Simulation summary

We ran GGA-PBEsol on α-Sn [Fd-3m, no. 227] and found that its cell volume (8 atoms) is 279.1 Å³. When the Y-Co-In compound YCoIn2 [Cmcm, no. 63] is calculated with r²SCAN, the cell volume is 327.9 Å³ and the number of formula units Z is 4. When zinc selenide (ZnSe) [P4/nmm, no. 129] is calculated with r2SCAN+D3(BJ), the cell volume (Z = 2) is 88.68 Å³. When ordered In0.625Ga0.375Se [P3m1, no. 156] is calculated with rev-vdW-DF2, the cell volume is 449.4 Å³, the number of atoms in the cell is 16 and the volume per atom is 28.09 Å³. We ran GGA-PBEsol on Ru2NiGe2Si [P3m1, no. 156] and found that its cell volume is 77.69 Å³ and its number of formula units Z is 1. We ran r2SCAN+rVV10 on cesium silver mercury chloride (Cs3AgHg2Cl8) [P-3m1, no. 164] and found that its cell volume (Z = 1) is 450.0 Å³. When Sc2C [Pnnm] is calculated with GGA-PBEsol, the cell volume is 98.82 Å³ and the number of formula units Z is 2. When TlAlPAs [P3m1, no. 156] is calculated with MACE-MPA-0 (machine-learned potential), the cell volume (Z = 1) is 101.3 Å³. When niobium tungsten carbide (NbW3C4) [Fmm2, no. 42] is calculated with r²SCAN, the cell volume is 341.8 Å³ and the number of formula units Z is 4. When WCoGe [P-62m] is calculated with GGA-PBEsol, the cell volume (Z = 3) is 118.7 Å³ and the volume per atom is 13.19 Å³. We ran vdW-DF-C09 on tantalum molybdenum nitride (TaMoN2) [P3m1, no. 156] and found that its cell volume (Z = 2) is 98.94 Å³ and its volume per atom is 12.37 Å³. We ran PET-OMAD-S (machine-learned potential) on Mg4ZrSnSi2N8 [P1, no. 1] and found that its cell volume is 194.6 Å³ and its number of formula units Z is 1. When In3PAsSb [P3m1] is calculated with LAK, the cell volume (Z = 1) is 187.5 Å³. When indium tin selenide (In2SnSe) [I-42d, no. 122] is calculated with r2SCAN+D3(BJ), the cell volume (Z = 4) is 521.7 Å³. When the Sc-Pt-Al compound ScPt3Al2 [P4/mmm, no. 123] is calculated with vdW-DF-C09, the cell volume (Z = 1) is 92.31 Å³. When Y2HgOsO8 [Cmmm] is calculated with r²SCAN, the cell volume (Z = 2) is 334.8 Å³ and the volume per atom is 13.95 Å³.